Calculated properties

| Crystal | Space group | Method | Result |
|---|---|---|---|
| Rb2Au3In | Pmma, #51 | r2SCAN meta-GGA | cell volume V (Z = 2) 347.6 Å³; volume per atom 28.97 Å³ |
| LAO | Imma, #74 | MACE-MPA-0+D3(BJ) (machine-learned potential) | unit cell volume 218.9 Å³; number of formula units Z 4 |
| HfPd2Cu | I4/mmm | vdW-DF3-opt2 | volume of the unit cell 121.4 Å³; number of atoms in the cell 8; volume per atom 15.18 Å³ |
| ordered NbPtIn0.75Ga0.25 | P-43m, #215 | r2SCAN+rVV10 | volume of the unit cell 234.5 Å³; number of atoms in the cell 12 |
| HfZrReTc3 | R3m, #160 | r2SCAN meta-GGA | cell volume (hexagonal axes) 305.3 Å³; number of atoms in the cell 18; volume per atom 16.96 Å³ |
| Cs2FeF4 | I4/mmm, #139 | r2SCAN meta-GGA | unit cell volume 271.8 Å³; number of formula units Z 2 |
| SnSi2 | I4/mmm, #139 | r2SCAN meta-GGA | conventional cell volume (Z = 2) 116.2 Å³ |
| HfVPtS6 | Cm, #8 | rVV10 | unit cell volume (Z = 2) 363.6 Å³; volume per atom 20.20 Å³ |
| ZrSn2S5Se | P3m1, #156 | DFT-LDA | volume of the unit cell 198.7 Å³; number of formula units Z 1; volume per atom 22.08 Å³ |
| Sc3(SeO3)4F | P6_3, #173 | r2SCAN meta-GGA | volume of the conventional unit cell (Z = 2) 548.0 Å³ |
| KAg6F3 | R-3m, #166 | r2SCAN meta-GGA | cell volume (hexagonal axes, 60 atoms) 1078 Å³ |
| Al8P3NAs4 | R3m, #160 | MACE-MPA-0 (machine-learned potential) | cell volume (hexagonal axes) 976.0 Å³; number of atoms in the cell 48 |
| CaCo2Ge2 | I4/mmm, #139 | HSE06 hybrid DFT | volume of the unit cell (10 atoms) 158.5 Å³ |
| ordered RbZnSb0.5As0.5 | P-6m2, #187 | r2SCAN+rVV10 | cell volume V 182.6 Å³; number of atoms in the cell 6 |
| silicon tetrafluoride | I-43m, #217 | r2SCAN meta-GGA | volume of the conventional unit cell 154.6 Å³; number of atoms in the cell 10 |
| CdMn4O5 | R-3m, #166 | r2SCAN+U | cell volume V (hexagonal axes, Z = 3) 341.1 Å³ |
| W4Fe | I4/m, #87 | DFT (PBEsol) | unit-cell volume 148.6 Å³; number of formula units Z 2 |
| AuAg2SnBi | P3m1 | DFT (PBEsol) | conventional cell volume 117.7 Å³; number of atoms in the cell 5 |
| La2Pd2Pt2Ga3Al3 | P-3m1, #164 | PET-MAD-S 1.6 (machine-learned potential) | unit cell volume 221.2 Å³; number of formula units Z 1 |
| PtSi4 | Ccce | DFT (PBEsol) | unit-cell volume (20 atoms) 301.4 Å³; volume per atom 15.07 Å³ |
| Sr2Ca2Sb2Se | I4/mmm, #139 | HSE06 hybrid DFT | unit-cell volume (Z = 2) 488.4 Å³ |
| Ca2GeO4 | Fddd | DFT (PBEsol) | unit cell volume (Z = 8) 772.9 Å³; volume per atom 13.80 Å³ |
| Ta3Tc | P4/mmm, #123 | r2SCAN meta-GGA | cell volume V (Z = 1) 67.80 Å³; volume per atom 16.95 Å³ |
| Mg2TaPt3 | P4/mmm, #123 | DFT (PBEsol) | unit cell volume 93.36 Å³; number of atoms in the cell 6; volume per atom 15.56 Å³ |